{"formula": "Ni3Cu", "sg": "I4/mmm", "xc": "DFT (PBEsol)", "unit-cell volume (8 atoms) [Å³]": 84.70}
{"formula": "NaYbO2", "sg": "R-3m", "xc": "DFT (PBEsol)", "conventional cell volume (hexagonal axes) [Å³]": 155.9, "number of atoms in the cell": 12}
{"formula": "LiCo3C", "sg": "Pm-3m", "xc": "LAK", "remark": "doubtful", "unit cell volume [Å³]": 56.88, "number of formula units Z": 1}
{"formula": "CsLiCdSe2", "sg": "I-4m2", "xc": "r2SCAN meta-GGA", "cell volume V (10 atoms) [Å³]": 288.0}
{"formula": "Cu3In2Sb", "sg": "P4/mmm", "xc": "r2SCAN meta-GGA", "unit cell volume (Z = 1) [Å³]": 106.7, "volume per atom [Å³]": 17.78}
{"formula": "Sn3SiO8", "sg": "P2", "xc": "SevenNet-0+D3(BJ) (machine-learned potential)", "unit cell volume [Å³]": 131.9, "number of formula units Z": 1}
{"formula": "Ag8Mn7PoF48", "sg": "P1", "xc": "r2SCAN meta-GGA", "cell volume V [Å³]": 839.0, "number of formula units Z": 1}
{"formula": "Zr6AlSn", "sg": "P4/mmm", "xc": "r2SCAN meta-GGA", "volume of the conventional unit cell [Å³]": 172.9, "number of atoms in the cell": 8}
{"formula": "MnCo3", "sg": "P63/mmc", "xc": "PET-OMat-S (machine-learned potential)", "volume of the unit cell [Å³]": 82.12, "number of atoms in the cell": 8}
{"formula": "SrMgSnSe4", "sg": "Fdd2", "xc": "HSEsol", "unit cell volume [Å³]": 6301, "number of formula units Z": 32}
{"formula": "Nb2Ga", "sg": "I4/mmm", "xc": "r2SCAN meta-GGA", "unit-cell volume [Å³]": 102.7, "number of formula units Z": 2}
{"formula": "YRuSn2", "sg": "Cmcm", "xc": "r2SCAN meta-GGA", "volume of the conventional unit cell [Å³]": 346.7, "number of atoms in the cell": 16}
{"formula": "Cu7O8", "sg": "R-3m", "xc": "r2SCAN meta-GGA", "volume of the unit cell (hexagonal axes) [Å³]": 546.8, "number of atoms in the cell": 45}
{"formula": "Ni2F5", "sg": "P-1", "xc": "r2SCAN+U", "cell volume [Å³]": 190.7, "number of formula units Z": 2}
{"formula": "dinickel silicide (Ni2Si)", "sg": "Fm-3m", "xc": "DFT-LDA", "volume of the conventional unit cell [Å³]": 140.7, "number of atoms in the cell": 12, "volume per atom [Å³]": 11.73}
{"formula": "CuZnRhO4", "sg": "Imma", "xc": "r2SCAN+U", "unit cell volume (28 atoms) [Å³]": 304.1}
{"formula": "tetragonal thorium diarsenide", "xc": "PET-OMat-S (machine-learned potential)", "cell volume V [Å³]": 145.6, "number of formula units Z": 2, "volume per atom [Å³]": 24.27}
{"formula": "tetragonal platinous sulfide", "xc": "DFT (PBEsol)", "unit-cell volume [Å³]": 73.28, "number of formula units Z": 2}
{"formula": "RbSb2Se4", "sg": "P-1", "xc": "PET-OMat-S (machine-learned potential)", "unit cell volume [Å³]": 451.6, "number of atoms in the cell": 14}
{"formula": "TlIn2O3(OH)3", "sg": "Pmn21", "xc": "HSE06+D3", "cell volume [Å³]": 243.6, "number of formula units Z": 2}
{"formula": "IrRh3", "sg": "Pmmm", "xc": "SevenNet-0 (machine-learned potential)", "unit cell volume (4 atoms) [Å³]": 57.30}
{"formula": "Hf3TaWSi3N", "sg": "P-6c2", "xc": "r2SCAN meta-GGA", "volume of the conventional unit cell (18 atoms) [Å³]": 270.2, "volume per atom [Å³]": 15.01}
{"formula": "Ta5Pd", "sg": "P-1", "xc": "MS0", "cell volume V (Z = 1) [Å³]": 102.3}
{"formula": "Ti2NbNi", "sg": "P4/mmm", "xc": "vdW-DF-cx", "cell volume (Z = 1) [Å³]": 60.16}